DFT results

Within DFT-r2SCAN, Ba4Bi3MnO12 (space group Im-3m, #229) is found to have a G-modulus of 76.1 GPa, an elastic modulus (E) of 191 GPa, a Poisson's ratio of 0.26, a mass per unit volume of 7.71 g/cm³, a hydrostatic bulk modulus of 131 GPa and a universal anisotropy factor AU of 0.06.
TlAgB2Br8 (space group R-3, #148) was studied in r²SCAN+rVV10, where its m* of holes parallel to the (001) plane equals 2.8 mₑ and its effective hole mass along the crystallographic c axis equals 13 mₑ.
Within r²SCAN+rVV10, Cu2(dobdc) (C8H2Cu2O6) is found to have an electron DOS mass mde of 8.2 mₑ, a Nc at 300 K of 5.9e+20 per cm³, an energy difference from the first conduction band to the next with the same spin of 0.04 eV, a mh of 2.1 mₑ, a density of states effective mass of holes of 2.2 mₑ and a valence-band effective DOS at 300 K of 8e+19 per cm³.
Ca2Cu9Zn3 (space group C222, #21) was studied in DFT-r2SCAN, where its free-carrier plasma energy without interband screening equals 5.48 eV, its lowest plasmon excitation energy equals 12.15 eV, its Q_LSP (−ε′/ε″) at 633 nm equals 1.5, its solar absorptivity of the opaque material equals 26 %, its visible light transmittance of a 10 nm film equals 36 % and its spectral extent of optical hyperbolicity equals 0.00 eV.